| formula | symmetry | functional | result |
|---|---|---|---|
| IrAg | P2/m | r2SCAN | cell volume 1251 Å³; number of formula units Z 40 |
| Nd₃Ni₂Al₅ | P4/mbm | r2SCAN+rVV10 | cell volume (Z = 2) 397.8 Å³; volume per atom 19.89 Å³ |
| ilmenite-type LiNbO3 | R-3 | SevenNet-0 (machine-learned potential) | cell volume (hexagonal axes) 350.6 Å³; number of atoms in the cell 30 |
| KRaYB₆O₁₂ | R3 | r2SCAN | cell volume (hexagonal axes, Z = 3) 805.8 Å³; volume per atom 12.79 Å³ |
| K3Sr16Sm5As2S22 | C2/m | r2SCAN+rVV10 | cell volume 2585 Å³; number of formula units Z 2; volume per atom 26.93 Å³ |
| Hf3TiO8 | I-42m | PET-MAD-S 1.6 (machine-learned potential) | cell volume 261.1 Å³; number of atoms in the cell 24 |
| half-Heusler ScRhTe | - | r2SCAN | cell volume 247.9 Å³; number of atoms in the cell 12; volume per atom 20.66 Å³ |
| Ta₄Nb₅ | P-3m1 | r2SCAN | cell volume (9 atoms) 162.1 Å³ |
| Sr₂CaF₆ | I4/mmm | r2SCAN+rVV10 | cell volume 270.9 Å³; number of atoms in the cell 18 |
| tantalum (Ta) | Pm-3n | r2SCAN | cell volume 147.9 Å³; number of atoms in the cell 8 |
| Ni2FeSe3 | P21/m | r2SCAN+rVV10 | cell volume (Z = 2) 215.2 Å³; volume per atom 17.93 Å³ |
| fcc nickel | - | PBE | cell volume 43.52 Å³; number of atoms in the cell 4 |
| Na₄Mg₃ZnH₁₂ | P-1 | r2SCAN | cell volume 211.2 Å³; number of atoms in the cell 20; volume per atom 10.56 Å³ |
| Hf₃ZrO₈ | C2/m | LDA | cell volume 292.8 Å³; number of formula units Z 2 |
| AlGa₃N₄ | Cm | r2SCAN | cell volume (16 atoms) 178.7 Å³; volume per atom 11.17 Å³ |
| SnSi₃ | P-4m2 | GFN1-xTB (tight binding) | cell volume 96.41 Å³; number of atoms in the cell 4 |
| Ca₁₂(SO)(O₂)₅F₁₂ | P1 | r2SCAN | cell volume 487.1 Å³; number of formula units Z 1 |
| In₂PAs | P3m1 | PBE+D3(BJ) | cell volume 107.6 Å³; number of formula units Z 1 |
| Ba₂IrCu | R3m | r2SCAN+D3(BJ) | cell volume (hexagonal axes) 410.2 Å³; number of atoms in the cell 12; volume per atom 34.19 Å³ |
| AuBr3 | R-3m | HSE06 | cell volume (hexagonal axes) 381.3 Å³; number of atoms in the cell 12 |
| RbCoRuF6 | P-1 | r2SCAN+U | cell volume 281.3 Å³; number of atoms in the cell 18 |
| TiGe | Fm-3m | r2SCAN | cell volume (8 atoms) 138.8 Å³ |
| TlCaHfF₇ | Cmcm | r2SCAN | cell volume (Z = 4) 649.2 Å³; volume per atom 16.23 Å³ |
| RuSi | P63/mmc | PBEsol | cell volume (Z = 2) 56.58 Å³; volume per atom 14.14 Å³ |
| Ga₄GeSb₂Te | Cm | PBEsol | cell volume 1328 Å³; number of atoms in the cell 48 |
| FeVO₃ | R-3 | r2SCAN+U | cell volume (hexagonal axes) 304.2 Å³; number of formula units Z 6 |
| LaBiTi₂O₆ | P4/mmm | PET-OMat-S (machine-learned potential) | cell volume (10 atoms) 125.5 Å³ |
| CsTlPo₄ | P4/mmm | r2SCAN+rVV10 | cell volume (Z = 1) 260.0 Å³ |
| SnCuO2 | P4mm | LDA | cell volume (4 atoms) 59.93 Å³ |
| NdNiGe | I41md | PBEsol | cell volume 234.7 Å³; number of atoms in the cell 12 |
| BaCaSn2O6 | Imm2 | rigid-ion Morse (force field) | cell volume (20 atoms) 267.2 Å³; volume per atom 13.36 Å³ |
| MnFe₂Co | R-3m | HISS | cell volume (hexagonal axes) 166.8 Å³; number of atoms in the cell 12 |